When the (100) surface of Co5Al6 (Immm) is calculated with RPBE, the DFT (RPBE) adsorption energy for N* is -0.63 eV.

We ran RPBE on the (001) YTh2GeSi4 surface (Fdd2, orthorhombic) and found that its DFT (RPBE) adsorption energy for N* is -0.76 eV.

We ran RPBE on the (0001) Sr2Mg2Zn15 surface (R-3m, rhombohedral) (remark: relaxed again to a volume 9% larger than its try's) and found that its DFT (RPBE) adsorption energy for N* is 0.03 eV.